Calculated properties

r2SCAN meta-GGA predicts that cubic Ag₃Pt (Pm3̄m) has a cell volume of 66.49 Å³ and a number of formula units Z of 1. PET-OMat-S (machine-learned potential) gives Fe4CoPdNi2 (Amm2) a cell volume (Z = 2) of 191.3 Å³. BEEF-vdW gives monoclinic Ag₂SrSiSTe₃ (Cm) a cell volume (16 atoms) of 493.3 Å³. r2SCAN meta-GGA gives orthorhombic AgYSe₂ (P2₁2₁2₁) a cell volume of 399.0 Å³, a number of formula units Z of 4 and a volume per atom of 24.94 Å³. PET-OMAD-S (machine-learned potential) gives tetragonal Pd₂Mo (I4/mmm) a cell volume of 89.00 Å³ and a number of formula units Z of 2. r2SCAN meta-GGA predicts that orthorhombic Ti₂CaSrO₆ (Cmcm) has a cell volume of 462.4 Å³ and a number of formula units Z of 4. r2SCAN meta-GGA gives monoclinic Al₂Hf₄Si₃Ge (Cm) a cell volume (20 atoms) of 336.9 Å³ and a volume per atom of 16.84 Å³. MACE-MPA-0 (machine-learned potential) gives Mo2Cr (P-3m1) a cell volume (3 atoms) of 45.20 Å³. r2SCAN+rVV10 gives triclinic Ag₂AsTeS₄ (P1) a cell volume (8 atoms) of 198.3 Å³. r2SCAN+D3(BJ) predicts that orthorhombic AlPTe₄ (I222) has a cell volume (Z = 2) of 410.8 Å³ and a volume per atom of 34.23 Å³. r2SCAN meta-GGA gives monoclinic OsBa₂C₂ (C2/m) a cell volume of 469.2 Å³ and a number of atoms in the cell of 20. rVV10 gives trigonal GaInSe₂ (P3m1) a cell volume of 224.6 Å³ and a number of atoms in the cell of 8. PBE+U predicts that Na3IrNi2O6 (C2/m) has a cell volume of 262.6 Å³, a number of formula units Z of 2 and a volume per atom of 10.94 Å³. DFT (PBEsol) predicts that tetragonal Al₂PdCo₂IrMn₂ (P4mm) has a cell volume of 101.3 Å³ and a number of atoms in the cell of 8. DFT (PBE) gives cubic LuTlCs₂F₆ (Fm3̄m) a cell volume of 926.0 Å³ and a number of atoms in the cell of 40. r2SCAN meta-GGA predicts that orthorhombic Sc₂BaS₄ (Pnma) has a cell volume (28 atoms) of 639.5 Å³. r2SCAN meta-GGA predicts that tetragonal WZrSi (P4/nmm) has a cell volume of 103.1 Å³ and a number of atoms in the cell of 6. r2SCAN meta-GGA gives rhombohedral IrRu₃Sb₉Te₃ (R3) a cell volume (hexagonal axes, 48 atoms) of 1219 Å³ and a volume per atom of 25.40 Å³. r2SCAN meta-GGA gives orthorhombic GaCu₂AuTe₄ (Amm2) a cell volume (16 atoms) of 436.4 Å³. SevenNet-l3i5 (machine-learned potential) gives cubic CoRuV₆ (Pm3̄) a cell volume of 104.9 Å³ and a number of atoms in the cell of 8. DFT (PBEsol) predicts that orthorhombic GeTa₄C₄Sn (Imm2) has a cell volume of 319.2 Å³ and a number of formula units Z of 2. GFN1-xTB (tight binding) predicts that orthorhombic AlGa₃P₃Sb (Pmm2) has a cell volume of 187.3 Å³ and a number of formula units Z of 1. DFT (PBE) predicts that tetragonal TiSnMg₂O₆ (P4/mmm) has a cell volume (Z = 1) of 121.7 Å³. rVV10 predicts that orthorhombic ReWNb₂S₈ (Pmm2) has a cell volume (12 atoms) of 228.9 Å³. r2SCAN meta-GGA gives Rb2ZnSi3O8 (P1) a cell volume (14 atoms) of 213.4 Å³. GFN1-xTB (tight binding) predicts that InGa4N5 (Cm) has a cell volume of 272.7 Å³ and a number of formula units Z of 2. rev-vdW-DF2 gives In2AlTe3 (C2/m) a cell volume (Z = 4) of 818.6 Å³. r2SCAN+U+rVV10 predicts that rhombohedral NbCoCl₆ (R3) has a cell volume (hexagonal axes) of 567.6 Å³, a number of formula units Z of 3 and a volume per atom of 23.65 Å³. r2SCAN+rVV10 predicts that tetragonal In₃MgBa (I4̄m2) has a cell volume of 290.0 Å³, a number of atoms in the cell of 10 and a volume per atom of 29.00 Å³. r2SCAN meta-GGA predicts that Cu6GaAl (P-6m2) has a cell volume (8 atoms) of 96.80 Å³. r2SCAN+U gives orthorhombic V₃O₅F (Pmn2₁) a cell volume (18 atoms) of 184.5 Å³. PET-MAD-S 1.6 (machine-learned potential) predicts that orthorhombic Zr₃HfSiC₂ (Cmcm) has a cell volume of 446.4 Å³ and a number of formula units Z of 4.